Computed values

Compound	Space group	System	Method	Remark	Result
FeMn₃Nb₂	P6₃/mmc	-	DFT-r2SCAN	-	Fermi-level density of states 0.75 per eV per atom
ZnP₄	P4₁2₁2	O at the P position (OP), 8b site (0.01, 0.9, 0.13), under growth conditions most favorable to the defect	r2SCAN with HSE06 band edges	further charges may be stable	defect formation energy with E_F halfway between the VBM and CBM 1.45 eV